crystal, space group, system, functional, remark, result
EuCu4As2, R-3m, -, r2SCAN, -, g(EF) 0.33 per eV per atom
rhombohedral Y4Se3, R-3m, -, r²SCAN+rVV10, -, ε′(633 nm) -7.8; imaginary part of the dielectric function at 633 nm 7.1
orthorhombic GaIrEr(100) surface, Pnma, -, r2SCAN, -, vacuum work function 2.86 eV
orthorhombic SnSr2BaCl8, Pmmm, -, r²SCAN+rVV10 shifted to the HSE06 gap, -, refractive index n along [100] at λ = 589 nm 1.88; refractive index along the b axis at 589 nm 1.89; RI at 589 nm (along c) 1.89
orthorhombic CoFe14Mn, Cmmm, -, r2SCAN, -, Co quadrupolar coupling constant CQ (absolute value) 5.81 MHz; highest-frequency Co NQR line 1.16 MHz
monoclinic PaCuNaSe4, P21/m, -, r2SCAN, -, Cu quadrupolar coupling constant CQ (absolute value) 23.1 MHz; highest-frequency Cu NQR line 12.1 MHz
cubic RhMnTiSi, F-43m, temperature: 600 K, r2SCAN, -, 50% thermal conductivity accumulation frequency at 100 nm grain size 150 1/cm; 90% thermal conductivity accumulation frequency at 100 nm grain size 286 1/cm
amorphous B40Mo31W19Ti10, -, -, r2SCAN, a learned potential made the glass; this method failed its lab check, κ_tot at 100 K 1.75 W/m-K; κ_tot at 150 K 2.53 W/m-K; κ_tot at 200 K 3.28 W/m-K; κ_tot at 250 K 4.01 W/m-K; κ_tot at 400 K 6.22 W/m-K; κ_tot at 500 K 7.71 W/m-K
monoclinic AuCuSe4, P21/m, mobile holes (h⁺), HSE06 with spin–orbit coupling, -, S at carrier concentration 1e+19 cm⁻³ and T = 900 K 333 μV K⁻¹; S at carrier concentration 1e+20 cm⁻³ and T = 900 K 224 μV K⁻¹; S at carrier concentration 1e+21 cm⁻³ and T = 900 K 98 μV K⁻¹
hexagonal In2Te3, P61, -, r²SCAN+rVV10, -, In–Te nearest-neighbor distance 2.76 Å
trigonal Mo2Se3S, P3m1, -, r²SCAN+rVV10, -, me* (∥ ab) 0.51 mₑ; c-axis electron effective mass 9.4 mₑ
WMn4Al3, P4/mmm, -, r2SCAN, -, "Drude plasma frequency 2.94 eV; r.m.s. Fermi speed 3.73 ×10⁵ m/s; ρ·λ 21.6 ×10⁻¹⁶ Ω m²; ωp,min 0.50 eV; largest principal plasma frequency 3.59 eV; ρ × λ (best axis) 14.5 ×10⁻¹⁶ Ω m²"